Calculated properties

| Crystal | Symmetry | Theory | Remark | Result |
|---|---|---|---|---|
| rhombohedral MnPbSTe | R3m, No. 160 | r2SCAN meta-GGA | not the ground state | unit cell volume (hexagonal axes, Z = 3) 305.5 Å³; volume per atom 25.46 Å³ |
| rhombohedral Gd<sub>2</sub>SeP | R-3m, No. 166 | DFT (PBEsol) | - | unit-cell volume (hexagonal axes) 279.2 Å³; number of formula units Z 3; volume per atom 23.27 Å³ |
| ZnPo | F-43m | DFT (PBEsol) | - | unit-cell volume (8 atoms) 247.9 Å³ |
| monoclinic Ca<sub>3</sub>Sn<sub>2</sub>N<sub>2</sub> | P2<sub>1</sub>/m, No. 11 | r2SCAN meta-GGA | - | volume of the conventional unit cell (14 atoms) 300.4 Å³ |